DFT results

trigonal ordered Al4.5In1.5N in No. 164 | r²SCAN+D3(BJ) | volume of the unit cell: 238.8 Å³ | number of atoms in the cell: 14
Zn2SnGeAsSb3 in P1 | CHGNet 0.3.0 (machine-learned potential) | volume of the unit cell: 232.9 Å³ | number of formula units Z: 1
orthorhombic SiSn in No. 44 | DFT-PBEsol | conventional cell volume: 320.7 Å³ | number of formula units Z: 6 | volume per atom: 26.72 Å³
orthorhombic BiGdSe3 in No. 62 | DFT-r2SCAN | unit-cell volume: 544.8 Å³ | number of atoms in the cell: 20